Computed values

Crystal	Space group	Case	Theory	Remark	Result
CeMgGa	P-62m, no. 189	-	r²SCAN	-	Q$_{LSP}$ (−ε′/ε″) at 633 nm 0.19; total solar absorptance of an opaque surface 41 %; daylight transmittance of a 10 nm film 21 %; hyperbolic bandwidth 0.00 eV; average imaginary part of the interband relative permittivity (800–2500 nm) 37
MnNiAs	P-62m, no. 189	-	r²SCAN	-	calculated E$_{g}$ 0.00 eV
Fe$_{2}$Rh$_{5}$Si	P4/mmm, no. 123	-	r²SCAN	-	D$_{calc}$ 10.23 g/cm^3; E$_{compound}$ − E$_{competing}$ phases 91 meV atom⁻¹; cohesive energy of the solid 5.47 eV/atom; electronic density of states at the Fermi level N(E$_{F}$) 0.83 per eV per atom
Cs$_{2}$Au$_{2}$ZrTe$_{4}$	C222, no. 21	-	r²SCAN + SOC	-	valence-band spin-splitting energy 10 meV; linear spin-splitting coefficient for holes 0.28 eV Å; energy separation of the spin-split conduction bands 18 meV; conduction-band spin-splitting coefficient α 0.47 eV Å
Ti6Rh5Ge	Immm	-	r²SCAN	-	volume per atom 14.8 Å³/atom
LiC$_{3}$O$_{3}$N$_{3}$H$_{3}$Cl	R3m, no. 160	-	r²SCAN+rVV10 and r²SCAN	-	band center of the strongest IR absorption 3103 cm-1; absolute infrared intensity of the most intense band 7371 km/mol; sum of IR intensities 14595 km/mol; frequency of the highest polar LO mode 3200 cm-1
Ca2Mn3O8	C2/m	-	r²SCAN+U	-	calculated E$_{g}$ 2.04 eV
SrPd$_{8}$P$_{2}$	C2/m, no. 12	-	r²SCAN	-	free-carrier plasma energy without interband screening 3.82 eV; minimum principal-axis bare plasma energy ħω_p,min 2.92 eV; Q$_{LSP}$ (−ε′/ε″) at 633 nm 0.22; total solar absorptance of an opaque surface 39 %; daylight transmittance of a 10 nm film 26 %; hyperbolic bandwidth 0.00 eV
GaAl$_{3}$P$_{2}$As$_{2}$	P3m1, no. 156	(11-20) surface, slab thickness = 3.9 Å	PBEsol	-	VBM depth below vacuum 5.80 eV
α-quartz SiO2	P3221	S on O's site next to Zr on Si's site	HSE06	S_O–Zr_Si(+3) may not be converged	total magnetic moment in charge state +3 1 μB
LiAlW$_{2}$Si$_{3}$N$_{8}$	Pmma, no. 51	-	r²SCAN	-	D$_{calc}$ 6.31 g/cm^3; E$_{compound}$ − E$_{competing}$ phases 17 meV atom⁻¹; cohesive energy of the solid 6.05 eV/atom
BiFe(SeO$_{3}$)$_{3}$	P2$_{1}$2$_{1}$2$_{1}$, no. 19	(001) surface, top layer Se, then O	r²SCAN+U	-	shift of the outer Se atoms toward the vacuum, relative to the slab midplane 0.10 Å
Ca$_{2}$PtZn$_{6}$	P-3m1, no. 164	(0001) surface, top layer 3 Zn, then Ca	r²SCAN	-	work function 4.26 eV
Ti$_{2}$PtSe$_{6}$	C2/m, no. 12	P = 3 GPa	rVV10	-	density of electronic states g(E) within roughly 0.2 eV on either side of the Fermi level 0.237 states/eV per atom
Pt$_{2}$SeS	Fmmm, no. 69	under uniaxial strain of -1.5% in the [100] direction	OFR2	-	E(ε) − E(0) 1.946 meV atom⁻¹; uniaxial normal stress (compression negative) -1.978 GPa
ScPdIn	P-62m	-	r²SCAN	-	CIELAB lightness L* 79; CIE a* 4; b* 9; chroma in the CIE L*a*b* colour space 10